DFT results

According to rev-vdW-DF2, CdTeSe2 (C2/m) (remark: doubtful) has a cell volume (Z = 2) of 211.5 Å³.
According to HSE, tetragonal Ca2La4Mn2ON (I4/mmm) has a cell volume of 521.6 Å³ and a number of atoms in the cell of 20.